Simulation summary

crystal, space group, theory, result
NaLi3Pt2Bi2, P-4m2, DFT-r2SCAN, magnetic moment 0.00 μB/formula unit
BaCe3O4Cl4, P4mm, r2SCAN+D3, net moment per formula unit 2.00 μB
Sc5Co2, C2/c, DFT-r2SCAN, total spin moment per formula unit 0.00 μB
CsTl2Cu2F7, I4/mmm, r2SCAN+U, total spin moment per formula unit 0.00 μB